Computed values

tetragonal CaSnSb [P4/nmm] | r2SCAN+rVV10 | mean atoms-in-molecules (AIM) basin volume for Ca 15.1 Å^3 | mean atoms-in-molecules (AIM) basin volume for Sn 32.2 Å^3 | mean atoms-in-molecules (AIM) basin volume for Sb 44.8 Å^3
monoclinic K2NaLaF6 [P2_1/c] | DFT-r2SCAN | mean atoms-in-molecules (AIM) basin volume for K 19.8 Å^3 | mean atoms-in-molecules (AIM) basin volume for Na 8.2 Å^3 | mean atoms-in-molecules (AIM) basin volume for La 18.9 Å^3 | mean atoms-in-molecules (AIM) basin volume for F 18.2 Å^3
tetragonal GdYS2F2 [P4mm] | DFT-r2SCAN | mean atoms-in-molecules (AIM) basin volume for Gd 14.7 Å^3 | mean atoms-in-molecules (AIM) basin volume for Y 13.1 Å^3 | mean atoms-in-molecules (AIM) basin volume for S 24.2 Å^3 | mean atoms-in-molecules (AIM) basin volume for F 11.5 Å^3
monoclinic YNiCu11 [C2/m] | DFT-r2SCAN | mean atoms-in-molecules (AIM) basin volume for Y 14.4 Å^3 | mean atoms-in-molecules (AIM) basin volume for Ni 12.3 Å^3 | mean atoms-in-molecules (AIM) basin volume for Cu 12.7 Å^3
triclinic Ag2Cu3F8 [P-1] | r2SCAN+U | mean atoms-in-molecules (AIM) basin volume for Ag 20.8 Å^3 | mean atoms-in-molecules (AIM) basin volume for Cu 9.1 Å^3 | mean atoms-in-molecules (AIM) basin volume for F 13.5 Å^3
hexagonal Fe6Ge2Si [P-62m] | DFT-r2SCAN | mean atoms-in-molecules (AIM) basin volume for Fe 11.3 Å^3 | mean atoms-in-molecules (AIM) basin volume for Ge 14.9 Å^3 | mean atoms-in-molecules (AIM) basin volume for Si 11.5 Å^3
monoclinic LiAg2US4 [P2/m] | DFT-r2SCAN | mean atoms-in-molecules (AIM) basin volume for Li 3.8 Å^3 | mean atoms-in-molecules (AIM) basin volume for Ag 18.4 Å^3 | mean atoms-in-molecules (AIM) basin volume for U 18.3 Å^3 | mean atoms-in-molecules (AIM) basin volume for S 25.0 Å^3
monoclinic La2Cu2Si [C2/m] | DFT-r2SCAN | mean atoms-in-molecules (AIM) basin volume for La 24.7 Å^3 | mean atoms-in-molecules (AIM) basin volume for Cu 21.4 Å^3 | mean atoms-in-molecules (AIM) basin volume for Si 23.7 Å^3
ScPt [Pnma] | DFT-r2SCAN | mean atoms-in-molecules (AIM) basin volume for Sc 10.6 Å^3 | mean atoms-in-molecules (AIM) basin volume for Pt 26.4 Å^3
rhombohedral Mg4Zn3Ga [R-3m] | DFT-r2SCAN | mean atoms-in-molecules (AIM) basin volume for Mg 6.4 Å^3 | mean atoms-in-molecules (AIM) basin volume for Zn 28.1 Å^3 | mean atoms-in-molecules (AIM) basin volume for Ga 31.5 Å^3
SbO(AsO4) [P212121] | DFT-r2SCAN | mean atoms-in-molecules (AIM) basin volume for Sb 8.7 Å^3 | mean atoms-in-molecules (AIM) basin volume for As 7.5 Å^3 | mean atoms-in-molecules (AIM) basin volume for O 15.3 Å^3
tetragonal La5Ir2Sb [I4/mcm] | DFT-r2SCAN | mean atoms-in-molecules (AIM) basin volume for La 25.5 Å^3 | mean atoms-in-molecules (AIM) basin volume for Ir 31.7 Å^3 | mean atoms-in-molecules (AIM) basin volume for Sb 42.5 Å^3
linarite (PbCu(SO4)(OH)2) | r2SCAN+U+rVV10 | mean atoms-in-molecules (AIM) basin volume for Pb 22.2 Å^3 | mean atoms-in-molecules (AIM) basin volume for Cu 9.7 Å^3 | mean atoms-in-molecules (AIM) basin volume for H 1.6 Å^3 | mean atoms-in-molecules (AIM) basin volume for S 3.4 Å^3 | mean atoms-in-molecules (AIM) basin volume for O 14.0 Å^3
tetragonal CaCo2BP [I4mm] | DFT-r2SCAN | mean atoms-in-molecules (AIM) basin volume for Ca 12.7 Å^3 | mean atoms-in-molecules (AIM) basin volume for Co 11.8 Å^3 | mean atoms-in-molecules (AIM) basin volume for B 12.0 Å^3 | mean atoms-in-molecules (AIM) basin volume for P 18.9 Å^3
monoclinic Ag3SeF [P2_1/c] | DFT-r2SCAN | mean atoms-in-molecules (AIM) basin volume for Ag 18.6 Å^3 | mean atoms-in-molecules (AIM) basin volume for Se 26.0 Å^3 | mean atoms-in-molecules (AIM) basin volume for F 14.1 Å^3
Co2P3O10 [P-1] | r2SCAN+U | mean atoms-in-molecules (AIM) basin volume for Co 9.9 Å^3 | mean atoms-in-molecules (AIM) basin volume for P 2.9 Å^3 | mean atoms-in-molecules (AIM) basin volume for O 16.2 Å^3
monoclinic Sc4Ta2Sn3C3 [C2/c] | DFT-r2SCAN | mean atoms-in-molecules (AIM) basin volume for Sc 10.6 Å^3 | mean atoms-in-molecules (AIM) basin volume for Ta 15.2 Å^3 | mean atoms-in-molecules (AIM) basin volume for Sn 28.8 Å^3 | mean atoms-in-molecules (AIM) basin volume for C 15.1 Å^3
BaLa2MgCo [P4/mmm] | DFT-r2SCAN | mean atoms-in-molecules (AIM) basin volume for Ba 35.9 Å^3 | mean atoms-in-molecules (AIM) basin volume for La 33.4 Å^3 | mean atoms-in-molecules (AIM) basin volume for Mg 18.9 Å^3 | mean atoms-in-molecules (AIM) basin volume for Co 38.6 Å^3
Ca3MgTe4 [P4/mmm] | r2SCAN+rVV10 | mean atoms-in-molecules (AIM) basin volume for Ca 14.4 Å^3 | mean atoms-in-molecules (AIM) basin volume for Mg 7.6 Å^3 | mean atoms-in-molecules (AIM) basin volume for Te 48.4 Å^3
tetragonal Cs2RuBr5Cl [I4mm] | r2SCAN+rVV10 | mean atoms-in-molecules (AIM) basin volume for Cs 35.7 Å^3 | mean atoms-in-molecules (AIM) basin volume for Ru 13.8 Å^3 | mean atoms-in-molecules (AIM) basin volume for Br 34.9 Å^3 | mean atoms-in-molecules (AIM) basin volume for Cl 30.7 Å^3
orthorhombic Tb8CrTe13Cl [Cmc2_1] | r2SCAN+rVV10 | mean atoms-in-molecules (AIM) basin volume for Tb 17.9 Å^3 | mean atoms-in-molecules (AIM) basin volume for Cr 12.1 Å^3 | mean atoms-in-molecules (AIM) basin volume for Te 36.5 Å^3 | mean atoms-in-molecules (AIM) basin volume for Cl 23.1 Å^3
Heusler HoCu2In | DFT-r2SCAN | mean atoms-in-molecules (AIM) basin volume for Ho 15.6 Å^3 | mean atoms-in-molecules (AIM) basin volume for Cu 16.9 Å^3 | mean atoms-in-molecules (AIM) basin volume for In 21.0 Å^3
Ba5TaN4F2 [Amm2] | DFT-r2SCAN | mean atoms-in-molecules (AIM) basin volume for Ba 27.0 Å^3 | mean atoms-in-molecules (AIM) basin volume for Ta 13.2 Å^3 | mean atoms-in-molecules (AIM) basin volume for N 19.4 Å^3 | mean atoms-in-molecules (AIM) basin volume for F 15.3 Å^3
rhombohedral CoRh4Ge2 [R-3m] | DFT-r2SCAN | mean atoms-in-molecules (AIM) basin volume for Co 9.6 Å^3 | mean atoms-in-molecules (AIM) basin volume for Rh 16.4 Å^3 | mean atoms-in-molecules (AIM) basin volume for Ge 12.2 Å^3
BaRh2Zn [R3m] | DFT-r2SCAN | mean atoms-in-molecules (AIM) basin volume for Ba 29.2 Å^3 | mean atoms-in-molecules (AIM) basin volume for Rh 23.6 Å^3 | mean atoms-in-molecules (AIM) basin volume for Zn 16.6 Å^3
rhombohedral TlBiS2 [R-3m] | r2SCAN+rVV10 | mean atoms-in-molecules (AIM) basin volume for Tl 29.4 Å^3 | mean atoms-in-molecules (AIM) basin volume for Bi 22.1 Å^3 | mean atoms-in-molecules (AIM) basin volume for S 27.8 Å^3
C24H16FeN10Se2 [P-1] | r2SCAN+rVV10 | mean atoms-in-molecules (AIM) basin volume for Fe 8.1 Å^3 | mean atoms-in-molecules (AIM) basin volume for C 10.3 Å^3 | mean atoms-in-molecules (AIM) basin volume for N 12.5 Å^3 | mean atoms-in-molecules (AIM) basin volume for H 6.3 Å^3 | mean atoms-in-molecules (AIM) basin volume for Se 40.4 Å^3
monoclinic CuNiMnTe3 [P2_1/m] | r2SCAN+rVV10 | mean atoms-in-molecules (AIM) basin volume for Cu 13.3 Å^3 | mean atoms-in-molecules (AIM) basin volume for Ni 13.6 Å^3 | mean atoms-in-molecules (AIM) basin volume for Mn 12.2 Å^3 | mean atoms-in-molecules (AIM) basin volume for Te 33.0 Å^3
hexagonal V2Mn12P7 [P-6] | DFT-r2SCAN | mean atoms-in-molecules (AIM) basin volume for V 11.2 Å^3 | mean atoms-in-molecules (AIM) basin volume for Mn 10.5 Å^3 | mean atoms-in-molecules (AIM) basin volume for P 16.4 Å^3
trigonal Ba3Fe2ScO9 [P-3m1] | r2SCAN+U | mean atoms-in-molecules (AIM) basin volume for Ba 20.4 Å^3 | mean atoms-in-molecules (AIM) basin volume for Fe 6.9 Å^3 | mean atoms-in-molecules (AIM) basin volume for Sc 8.2 Å^3 | mean atoms-in-molecules (AIM) basin volume for O 12.2 Å^3
orthorhombic Hf2Rh3Pd3 [Pmmm] | DFT-r2SCAN | mean atoms-in-molecules (AIM) basin volume for Hf 12.1 Å^3 | mean atoms-in-molecules (AIM) basin volume for Rh 16.7 Å^3 | mean atoms-in-molecules (AIM) basin volume for Pd 16.3 Å^3
monoclinic C2H10GaN [C2/c] | r2SCAN+rVV10 | mean atoms-in-molecules (AIM) basin volume for N 10.6 Å^3 | mean atoms-in-molecules (AIM) basin volume for H 8.1 Å^3 | mean atoms-in-molecules (AIM) basin volume for Ga 15.0 Å^3 | mean atoms-in-molecules (AIM) basin volume for C 9.4 Å^3